CaIn2S4 (space group Cccm), Ca vacancy | DFT-HSE06 | (4+/2+) charge transition level above the VBM 0.56 eV | (4+/2+) charge transition level below the CBM 2.55 eV | (2+/0) charge transition level above the VBM 0.58 eV | (2+/0) charge transition level below the CBM 2.53 eV | (0/2−) charge transition level above the VBM 1.14 eV | (0/2−) charge transition level below the CBM 1.97 eV
LaSb5O12 (space group R-3m), Sb vacancy, site 6c at 0 0 0.35 | DFT-HSE06 (remark: further charges may be stable) | (2+/+) charge transition level above the VBM 0.41 eV | (2+/+) charge transition level below the CBM 4.29 eV | (+/−) charge transition level above the VBM 1.90 eV | (+/−) charge transition level below the CBM 2.80 eV | (−/3−) charge transition level above the VBM 2.33 eV | (−/3−) charge transition level below the CBM 2.37 eV